First-principles data

Calculations on NiAsO4 (#109) with r2SCAN+U yield a cell volume V of 224.4 Å³ and a number of atoms in the cell of 24.